Computed values

Pb<sub>2</sub>AgPdCa (I-4m2) was studied in LAK, where its cell volume per atom equals 27.8 Å3/atom.

Within r2SCANh, chalcopyrite zinc silicon arsenide is found to have a high-frequency relative permittivity of 10.21, a lowest zone-center optical phonon frequency of 83 cm-1 and a highest zone-centre vibrational frequency including the LO shift of 417 cm-1. Experiment gives it an electronic permittivity of 10.475 (along c).

Ru<sub>3</sub>V<sub>5</sub> (Cmmm) was studied in r²SCAN, where its unscreened free-carrier plasma energy ħω_p equals 4.43 eV, its minimum unscreened plasma energy over polarizations equals 4.08 eV, its lowest-energy plasmon equals 10.79 eV, its absorptance averaged over the solar spectrum in the opaque limit equals 35 %, its VLT (10 nm film) equals 11 % and its hyperbolic bandwidth equals 0.00 eV.

A nanosheet of Sb<sub>4</sub>S<sub>3</sub>Se<sub>3</sub> (biaxial strain ε<sub>∥</sub> = +2%) was studied in r²SCAN (remark: doubtful), where its electron affinity χ equals 4.58 eV.

LaRhIrO6 (P-31c) was studied in r²SCAN, where its C<sub>11</sub> equals 235 GPa, its C<sub>12</sub> equals 146 GPa, its C<sub>13</sub> equals 114 GPa, its C<sub>33</sub> equals 162 GPa, its C<sub>44</sub> equals 54.5 GPa and its C<sub>15</sub> equals 15.9 GPa.

CuMg2O3 (Immm) was studied in r2SCAN+U, where its shortest Cu–O bond length equals 2.03 angstrom and its shortest Mg–O bond length equals 2.03 angstrom.

Within r²SCAN, ScAu (Cmcm) is found to have an unscreened free-carrier plasma energy ħω_p of 3.68 eV, a minimum unscreened plasma energy over polarizations of 3.00 eV, a lowest-energy plasmon of 12.09 eV, a −Re(ε)/Im(ε) at a wavelength of 633 nm of 0.68, an absorptance averaged over the solar spectrum in the opaque limit of 40 % and a VLT (10 nm film) of 39 %.

A Zn-on-Se antisite defect (Zn<sub>Se</sub>) in Zn<sub>3</sub>MgSe<sub>4</sub> (I-42m) was studied in r2SCAN with HSE06 band edges, where its zero-phonon line (ZPL) for hole capture at q = +1 equals 1.41 eV, its Franck–Condon relaxation energy on hole trapping by the +1 charge state equals 0.63 eV, its average vibrational quantum for hole capture by a center of charge +1 equals 18 meV, its lower bound to the Huang-Rhys S factor for hole capture at a centre in charge state +1 equals 34.7, its crossing-point barrier for nonradiative multiphonon hole capture by the center in charge state +1 equals 0.24 eV and its peak photon energy emitted if hole capture by the +1 charge state is radiative equals 0.78 eV.